First-principles data

NiTa2O6 (space group P42/mnm), temperature: 300; r²SCAN+U (remark: without scattering by spins); orientation-averaged κph at 300 K with all elements monoisotopic (Boltzmann transport, r2SCAN with a Hubbard U correction): 6.56 W m⁻¹ K⁻¹